First-principles data

compound; space group; method; density [g/cm³]; energy relative to the most stable decomposition products [meV per atom]; atomisation energy per atom [eV atom⁻¹]; N(EF) [per eV per atom]
LiPdAl2; Fm-3m; r²SCAN; 4.99; -24; 3.87; 0.22